Computed values

According to r2SCAN meta-GGA, rhombohedral Ti$_2$GaP (#166) (remark: without LO-TO splitting) has a highest phonon wavenumber at q = 0 (without LO–TO splitting) of 425 cm-1.